Computed values

Formula  Symmetry  Method  Result
In1 K1 Te2  R-3m, no. 166  r²SCAN+rVV10  unit cell volume (hexagonal axes) 401.0 Å³; number of formula units Z 3
RbBaGdH6  P21  r²SCAN  unit cell volume 285.7 Å³; number of formula units Z 2; volume per atom 15.87 Å³
As1 Pt8 Zn2  P4/mmm, no. 123  r²SCAN  unit cell volume 169.0 Å³; number of atoms in the cell 11; volume per atom 15.36 Å³
TbZrVO6  C2/c  r²SCAN  unit cell volume 844.6 Å³; number of atoms in the cell 72
B2 TiCu  Pm-3m, no. 221  GGA-PBEsol  unit cell volume 27.97 Å³; number of atoms in the cell 2
full-Heusler Co2TiSn  -  r²SCAN  unit cell volume (Z = 4) 222.1 Å³
HgZnSe2  R3m  GGA-PBE  unit cell volume (hexagonal axes, 12 atoms) 327.3 Å³
Cr3 Pd1  Pm-3n, no. 223  TM  unit cell volume 97.43 Å³; number of formula units Z 2; volume per atom 12.18 Å³
Cu2Cr3TeS4  P6/mmm  r²SCAN  unit cell volume (10 atoms) 239.1 Å³; volume per atom 23.91 Å³
N2 O3 Sc6  C2/m, no. 12  OFR2  unit cell volume 267.4 Å³; number of atoms in the cell 22
Pt4Co4Al  I4/mmm  r²SCAN  unit cell volume (18 atoms) 240.6 Å³
InAl2As2P  Cm  r²SCAN  unit cell volume 285.5 Å³; number of formula units Z 2; volume per atom 23.79 Å³
Cd1 Pb1 S2  R-3m, no. 166  LDA  unit cell volume (hexagonal axes) 263.6 Å³; number of formula units Z 3; volume per atom 21.97 Å³
C1 P1 Zr3  R3c, no. 161  GGA-PBE  unit cell volume (hexagonal axes, Z = 6) 538.2 Å³; volume per atom 17.94 Å³
Mo1 Ni2 Ru2 Si6 Ta1  Cm, no. 8  r²SCAN  unit cell volume (Z = 2) 356.6 Å³; volume per atom 14.86 Å³
Ag1 Al1 Au4 La2  R-3m, no. 166  MACE-MPA-0 (machine-learned potential)  unit cell volume (hexagonal axes, Z = 3) 549.0 Å³